When C14H17F2NO4 [P-1, No. 2] is calculated with r2SCAN+rVV10, the mean Bader basin volume (C) is 7.2 Å³, the mean Bader basin volume (H) is 6.3 Å³, the mean Bader basin volume (O) is 15.4 Å³, the mean Bader basin volume (N) is 10.8 Å³ and the mean Bader basin volume (F) is 14.7 Å³.